DFT results

Task: estimate the DFT (r2SCAN) result for Ca2Pd3 (Immm).
Answer: unit cell dimension a 4.506 Å, cell length b 5.504 Å, c 8.449 Å, mass per unit volume 6.330 g/cc and average nearest-neighbor distance ⟨d$_{NN}$⟩ 2.755 Å

Task: estimate the hybrid DFT (HSE06) result for Zn2Sn2Sb3P (C2).
Answer: calculated smallest direct band-gap energy E$_{g}$,dir 0.64 eV and calculated E$_{gap}$ with SO coupling 0.48 eV

Task: estimate the r2SCAN + SOC result for langbeinite-type Cs$_{2}$Mg$_{2}$W$_{3}$O$_{12}$.
Answer: spin splitting ΔE$_{VB}$ 8 meV and spin splitting of the conduction band 0.00 meV

Task: estimate the DFT (r2SCAN) result for MoCrAl$_{3}$Si (P4mm, tetragonal).
Answer: mass per unit volume 4.86 g/cc, E$_{hull}$ (compound itself excluded from the hull) 127 meV atom⁻¹, E$_{coh}$ 4.30 eV atom⁻¹ and density of states at the Fermi level 0.46 per eV per atom

Q: What does DFT (r2SCAN) give for LiNbO3-type zinc metagermanate (R3c, rhombohedral)?
A: The K/G is 1.96, the longitudinal sound velocity is 7.63 km/s, the shear-wave speed c$_{s}$ is 4.20 km/s, the average elastic wave velocity v$_{m}$ is 4.68 km/s, the characteristic Debye temperature Θ is 659 K and the minimum lattice thermal conductivity is 2.0 W m⁻¹ K⁻¹.

Task: estimate the r2SCAN+rVV10 result for ZnBeTe$_{2}$ (I$\bar{4}$2d, tetragonal).
Answer: shortest Be–Te distance 2.45 Å and shortest Zn–Te distance 2.63 Å

Task: estimate the DFT (r2SCAN) result for ordered PbZr$_{0.75}$Ti$_{0.25}$O$_{3}$ (Pm, monoclinic).
Answer: electric field gradient V$_{zz}$ at Ti 3.16 ×10²¹ V/m², asymmetry parameter of the electric field gradient at Ti 0.02, Ti quadrupolar coupling constant C$_{Q}$ (absolute value) 18.9 MHz and highest zero-field quadrupole resonance frequency of the Ti nuclei 4.04 MHz

Q: What does DFT (r2SCAN) give for YNi2Si2 (I4/mmm)?
A: The product of resistivity and electron mean free path along the least favourable axis is 11.7 ×10⁻¹⁶ Ω m².

Task: estimate the r2SCAN+U result for BaAg2NiF6 (P21/c).
Answer: calculated bandgap energy 2.56 eV

Q: What does r2SCAN+U give for SmCrTeO$_{6}$ (P$\bar{3}$1c, trigonal)?
A: The G is 74 GPa and the E is 192 GPa.

Q: What does hybrid DFT (HSE06) give for BaSrCa$_{2}$Bi$_{2}$O (I4mm, tetragonal)?
A: The lowest optical phonon frequency at Γ (imaginary shown as negative) is 52.97 cm-1.

Task: estimate the DFT (r2SCAN) result for Ta$_{4}$AlSiC$_{2}$ (P$\bar{6}$m2, hexagonal).
Answer: real dielectric function ε$_{1}$(633 nm) -3.5 and imaginary relative permittivity (2nk) at 633 nm 26